crystal, symmetry, case, functional, remark, result
xenotime-type HoAsO4, -, V_Ho, r2SCAN with HSE06 band edges, further charges may be stable, number of unpaired electrons outside 4f shells in charge state +1 0.00; number of unpaired electrons outside 4f shells in charge state -1 0.00; number of unpaired electrons outside 4f shells in charge state -2 1; number of unpaired electrons outside 4f shells in charge state -3 0.00
NaErS2, R-3m, Zr_Er, r2SCAN with HSE06 band edges, further charges may be stable, number of unpaired electrons outside 4f shells in charge state +1 0.00; number of unpaired electrons outside 4f shells in charge state 0 1
DyPS4, I4_1/acd, Dy_i, r2SCAN with HSE06 band edges, -, number of unpaired electrons outside 4f shells in charge state +3 0.00; number of unpaired electrons outside 4f shells in charge state +1 0.00; number of unpaired electrons outside 4f shells in charge state 0 1